Calculated properties

With r²SCAN+D3(BJ), we obtain for STa4Te7 [Pm] a cell volume of 310.8 Å³ and a number of formula units Z of 1.
With DFT (r2SCAN), we obtain for CsFeMoO5 [Cmc21] a unit cell volume of 719.4 Å³ and a number of atoms in the cell of 32.
Calculations on Al2Bi2O7Sr [R32] with DFT (r2SCAN) yield a unit cell volume (hexagonal axes, 36 atoms) of 597.4 Å³ and a volume per atom of 16.59 Å³.
Calculations on TaTi2W3Al2 [C2] with DFT (PBEsol) yield a unit cell volume of 251.2 Å³ and a number of formula units Z of 2.
With DFT (r2SCAN), we obtain for Cs2EuO7P2 [C2/c] a cell volume of 832.8 Å³, a number of atoms in the cell of 48 and a volume per atom of 17.35 Å³.
Calculations on Ni2O5Sb [I41/amd] with PBE+U yield a cell volume of 425.0 Å³, a number of formula units Z of 4 and a volume per atom of 13.28 Å³.
With WC, we obtain for S4TiZr [P21212] a unit cell volume of 241.1 Å³ and a number of atoms in the cell of 12.
With r²SCANh, we obtain for Cl3I3LaY [P-6] a unit cell volume of 248.0 Å³ and a number of formula units Z of 1.
Calculations on LaFe2CoC [P4/mmm] with DFT (PBEsol) yield a unit cell volume of 61.00 Å³ and a number of formula units Z of 1.
Calculations on Hf2MoAu [P4/mmm] with vdW-DF3-opt2 yield a unit cell volume (Z = 1) of 73.77 Å³.
Calculations on α-CdO4S with SCAN yield a unit cell volume of 145.2 Å³, a number of formula units Z of 2 and a volume per atom of 12.10 Å³.
With vdW-DF3-opt1, we obtain for Nb3Rh [Pm-3n] a cell volume V (Z = 2) of 134.2 Å³ and a volume per atom of 16.77 Å³.
With DFT (r2SCAN), we obtain for Cu3In [Pm-3m] a unit-cell volume of 55.28 Å³ and a number of atoms in the cell of 4.
Calculations on Cd2CuS4Sb2Se2Tl [Pmn21] with DFT (r2SCAN) yield a unit-cell volume of 729.1 Å³ and a number of formula units Z of 2.
Calculations on Al2GaInN2Sb2 [Pm] with PET-OMAD-S (machine-learned potential) yield a volume of the conventional unit cell (8 atoms) of 155.5 Å³.
Calculations on Cu2O [Pn-3m] with DFT (PBE) yield a conventional cell volume (Z = 2) of 79.29 Å³.